Simulation summary

[r²SCAN+rVV10 with HSE06 band edges] Fm-3m Rh(111) on R-3m RbDyS2(0001) (remark: this method failed a lab check: a barrier's change between two metals on one substrate; 4f levels left out): electron barrier = 2.87 eV, hole barrier = 0.27 eV
[r²SCAN] Hf₄InSn (Cmmm, no. 65): wavelength (dip in reflectance) = 480 nm, reflectance (dip in reflectance) = 48 %
[r²SCAN shifted to the HSE06 gap] SrSn(AsO₄)₂ (C2/m, no. 12): onset of direct absorption at 1 per μm = 5.00 eV, calculated onset above band gap = 0.37 eV, onset of direct absorption at 10 per μm = 6.11 eV, direct absorption at 589 nm = 0.00 per μm, efficiency of an ideal solar cell 0.5 μm thick by direct absorption = 0.0 %
[r²SCAN+rVV10] Pt(001) bonded to rock salt-structured VN(001): work of separation = 2.59 J/m², work of adhesion (at most twice the metal's surface energy) = 2.59 J/m², contact angle = 88.1 degrees, spacing = 1.88 Å
[PET-OMAD-S (machine-learned potential)] Cd2SnPbGe2P2As2 (P1): volume = 23.8 Å³ per atom
[r²SCAN with spin–orbit coupling] Ag₃VSe₂S₂ (Cmm2, no. 35) (remark: The undoped crystal's own electrons and holes change the coefficient by 10 μV/K or more up to 10¹⁸ per cm³ at 600 K and up to 10¹⁹ at 900 K, and the second set's often at heavier doping and lower temperature too. Those values hang on the gap, and on giving electrons and holes the same relaxation time. r2SCAN usually makes a gap too narrow. HSE06 gives these bands a gap of 1.57 eV): undoped Seebeck coefficient (600 K) = 567 μV/K, undoped Seebeck coefficient (900 K) = 418 μV/K
[r²SCAN+rVV10] hexagonal Ru(101̄0)/tetragonal Nb₅Se₄(110) stack: work of separation = 2.76 J/m², shortest distance across = 2.41 Å, contact potential = 1.06 eV
[r²SCAN] Y5Si4 (P21/c): rms displacement along one axis at 0 K (Y) = 0.040 Å, rms displacement along one axis at 0 K (Si) = 0.053 Å
[r²SCAN+rVV10] KSb₃S₅ (P2₁/c, no. 14): density = 3.95 g/cm³, energy above competing phases = 6 meV/atom, cohesive energy = 3.31 eV/atom
[r²SCAN] Fe₂Te (C2/m, no. 12): density of states within about 0.4 eV of the Fermi level = 0.546 states/eV per atom, spin polarisation near the Fermi level = -34.44 %, largest spin moment on one atom = 2.994 μB
[r²SCAN] strontium zinc oxysulfide (Cmc2₁, no. 36): bulk modulus = 66 GPa
[r²SCAN+U and HSE06] Fe₃O₂(PO₄)₂ (P2₁/c, no. 14): highest polar longitudinal frequency = 1247 cm-1